Within r2SCAN, La2O(CN2)2 in C2/c, No. 15 (at T = 300 K) is found to have a median free path (heat carriers) of 31 nm, a median speed (heat carriers) of 2.6 km/s and a median lifetime (heat carriers) of 11 ps.
Within r2SCAN+U, MgMn2O4 in I41/a, No. 88 (at T = 300 K) is found to have a median free path (heat carriers) of 75 nm, a median speed (heat carriers) of 4.0 km/s and a median lifetime (heat carriers) of 15 ps.
Within r2SCAN+U, Fe2PdO5 in C2/c, No. 15 (at T = 300 K) is found to have a median free path (heat carriers) of 56 nm, a median speed (heat carriers) of 3.5 km/s and a median lifetime (heat carriers) of 13 ps.
Within r2SCAN, scheelite DyVO4 (at T = 300 K) is found to have a median free path (heat carriers) of 35 nm, a median speed (heat carriers) of 3.0 km/s and a median lifetime (heat carriers) of 9.4 ps.
tungstenite (WS2) in P63/mmc, No. 194 (at T = 300 K) was studied in r2SCAN+rVV10, where its median free path (heat carriers) equals 370 nm, its median speed (heat carriers) equals 2.9 km/s and its median lifetime (heat carriers) equals 73 ps.
Fe3Ge2O8 in P21/c, No. 14 (at T = 600 K) was studied in r2SCAN+U, where its median free path (heat carriers) equals 31 nm, its median speed (heat carriers) equals 3.5 km/s and its median lifetime (heat carriers) equals 6.7 ps.
Within r2SCAN, AlSbO4 in Cmmm (at 600 K) is found to have a median free path (heat carriers) of 24 nm, a median speed (heat carriers) of 4.5 km/s and a median lifetime (heat carriers) of 4.8 ps.
Within r2SCAN+rVV10, In4Se3S in P63mc (at 300 K) is found to have a median free path (heat carriers) of 75 nm, a median speed (heat carriers) of 1.6 km/s and a median lifetime (heat carriers) of 39 ps.
Mg14CoMnO16 in P4/mmm, No. 123 (at T = 600 K) was studied in r2SCAN+U, where its median free path (heat carriers) equals 57 nm, its median speed (heat carriers) equals 5.8 km/s and its median lifetime (heat carriers) equals 11 ps.
Within r2SCAN, SrGeO3 in C2/c, No. 15 (at T = 300 K) is found to have a median free path (heat carriers) of 5.8 nm, a median speed (heat carriers) of 2.4 km/s and a median lifetime (heat carriers) of 2.4 ps.
Within r2SCAN, Ca4RhO6 in R-3c (at 600 K) is found to have a median free path (heat carriers) of 6.6 nm, a median speed (heat carriers) of 3.4 km/s and a median lifetime (heat carriers) of 1.7 ps.
DyZnPO in R-3m, No. 166 (at T = 600 K) was studied in r2SCAN, where its median free path (heat carriers) equals 26 nm, its median speed (heat carriers) equals 2.6 km/s and its median lifetime (heat carriers) equals 9.9 ps.
GeIrSe in P21, No. 4 (at T = 300 K) was studied in r2SCAN, where its median free path (heat carriers) equals 100 nm, its median speed (heat carriers) equals 2.7 km/s and its median lifetime (heat carriers) equals 34 ps.
Within r2SCAN+U, Na5MnO4 in Pmn21 (at 300 K) is found to have a median free path (heat carriers) of 24 nm, a median speed (heat carriers) of 3.1 km/s and a median lifetime (heat carriers) of 5.8 ps.
Within r2SCAN, wurtzite GaN in P63mc, No. 186 (at T = 600 K) is found to have a median free path (heat carriers) of 140 nm, a median speed (heat carriers) of 4.0 km/s and a median lifetime (heat carriers) of 27 ps.
Ba2Ca2SbAsO in I4mm, No. 107 (at T = 600 K) was studied in r2SCAN+rVV10, where its median free path (heat carriers) equals 19 nm, its median speed (heat carriers) equals 2.3 km/s and its median lifetime (heat carriers) equals 7.7 ps.